Computed values

- monoclinic hafnium oxide, Si substitutional on Hf: PBE0 (remark: some electrons of Si_Hf(-2) may be the host's own) (-2/-1) thermodynamic transition level above the valence band edge 5.39 eV
- Zr2AgCd in P4mm: r2SCAN meta-GGA net spin moment 0.00 μB per atom